DFT results

TaSnSb [Fddd] | DFT (r2SCAN) | absorption cross section per particle volume (C_abs/V) for a small sphere immersed in water, 400 to 700 nm: 9.0 μm²/μm³ | absorption cross section per particle volume (C_abs/V) for a small sphere immersed in water, 700 to 1350 nm: 3.5 μm²/μm³
Pt6AgSb [Fm-3m] | DFT (r2SCAN) | single-crystal elastic constant C11: 271 GPa | single-crystal elastic constant C12: 193 GPa | single-crystal elastic constant C44: 64.9 GPa
MnSe [P63/mmc] | DFT (PBEsol) | magnetic moment: 0.0 μ_B/atom
K4W2O6S2·3H2O [C2/c] | DFT (r2SCAN) | E above hull: 0.0 meV atom⁻¹ | cohesive energy of the solid: 4.49 eV per atom | density: 3.24 g cm⁻³ | E_form (SOC): -1.672 eV per atom
RbInNpCl6 [P42nm] | r²SCAN+U | E above hull: 145 meV atom⁻¹ | density: 3.19 g cm⁻³
La2NiZn [Amm2] | HISS | density of states within about 0.2 eV of the Fermi energy: 0.657 states/eV per atom | avg. Fermi velocity vF: 2.611 10⁵ m/s
Ag3Sc3TiS8 [R-3m] | DFT (r2SCAN) | G-modulus: 13.2 GPa | Young's modulus: 37.2 GPa | Poisson's ratio ν: 0.41 | density: 4.17 g cm⁻³ | B: 67.0 GPa | universal elastic anisotropy (AU): 39
AuBC4N4 [P-43m] | PET-OMAD-S (machine-learned potential) | lowest q = 0 optical phonon frequency ν_opt (minus sign if imaginary): -37.24 1/cm
KYGe2Cl8 [P-1] | r²SCAN+rVV10 | K 3p electron count per atom (filled states): 6.0 | band center ε_3p − E_VBM of occupied K states: -11.79 eV | Y 4d electron count per atom (filled states): 1.6 | Ge 4s electron count per atom (filled states): 1.9 | band center ε_4s − E_VBM of occupied Ge states: -5.16 eV | Ge 4p electron count per atom (filled states): 1.5
Y2Co5P2 [P4/mmm], +1.5% biaxial strain in the (001) plane | MGGAC (remark: doubtful: the run may have ended in a false, metastable or unconverged electronic or spin state) | magnetic moment: 0.4 μ_B/atom
RbNdMo2O8 [Pbcn], Nd on Mo's site, in the growth that favours it most | r²SCAN with HSE06 band edges | defect formation energy ΔHD,q (q = -3, EF = EV): 14.50 eV
InAs–Al0.6875Ga0.3125As0.5Sb0.5 heterointerface on InP(001) | HSE06 with spin–orbit coupling | ΔEc (Al0.6875Ga0.3125As0.5Sb0.5 relative to InAs): 1.21 eV | ΔEv (InAs relative to Al0.6875Ga0.3125As0.5Sb0.5): 0.0323 eV | calculated band gap Eg of InAs: 0.319 eV | calculated band gap Eg of Al0.6875Ga0.3125As0.5Sb0.5: 1.56 eV
Zn2Cr3O8 [P-1] | hybrid DFT (HSE06) | calculated bandgap: 1.9 eV
Cs3ScPu2Te6 [C2/m] | r²SCAN+rVV10 | main component Vzz of the EFG tensor at Sc: 0.26 ×10²¹ V/m² | EFG asymmetry parameter η at the Sc site: 0.36 | magnitude of e²qQ/h at the Sc site: 1.37 MHz | maximum scandium nuclear quadrupole resonance (NQR) frequency: 0.289 MHz
TlSrYCl6 [P-31c] | r²SCAN+rVV10 | main component Vzz of the EFG tensor at Tl: 2.49 ×10²¹ V/m² | EFG asymmetry parameter η at the Tl site: 0.00 | main component Vzz of the EFG tensor at Sr: 2.41 ×10²¹ V/m² | EFG asymmetry parameter η at the Sr site: 0.00 | magnitude of e²qQ/h at the Sr site: 17.8 MHz | maximum strontium nuclear quadrupole resonance (NQR) frequency: 2.97 MHz
C9H15NO7 [Cc] | r²SCAN+rVV10 | volume: 8 Å³/atom
Sr2Au3Zn5 [P-4m2] | DFT (r2SCAN) | avg. Bader vol. (Sr): 18.8 Å3 | avg. Bader vol. (Au): 26.0 Å3 | avg. Bader vol. (Zn): 18.8 Å3
BaCuSeF [P4/nmm], O(F) | r²SCAN with HSE06 band edges | (0/1−) level relative to the valence band maximum: 0.10 eV | (0/1−) level's depth below the conduction band minimum: 2.45 eV
BiSbSTeSe [Cm], +2% biaxial strain in the (100) plane, other dimensions held | PET-OMat-S+D3(BJ) (machine-learned potential) | lowest q = 0 optical phonon frequency ν_opt (minus sign if imaginary): 37.30 1/cm
Ca2Ir4Ga3Ge [P-4m2] | DFT (r2SCAN) | G-modulus: 32.8 GPa | Young's modulus: 90.9 GPa | Poisson's ratio ν: 0.39 | density: 10.3 g cm⁻³ | B: 133 GPa | universal elastic anisotropy (AU): 0.20
MnFeRuAs [F-43m] | DFT (r2SCAN) | magnetic moment: 0.0 μ_B/atom
Sr3AlO4F(112) surface [I4/mcm], half a layer of Sr4O2 termination above 2 O, from the bulk band edges | DFT (r2SCAN) | surface EA: -2.1 eV
KBi4Cu3W8O32(110) surface [P-1] | DFT (r2SCAN) | surface energy: 0.5 J/m²
Ni2FeTaO6 [R3] | r²SCAN+U | first moment of the normalized nickel partial phonon density of states: 222 1/cm | first moment of the normalized iron partial phonon density of states: 246 1/cm | first moment of the normalized tantalum partial phonon density of states: 170 1/cm | first moment of the normalized oxygen partial phonon density of states: 452 1/cm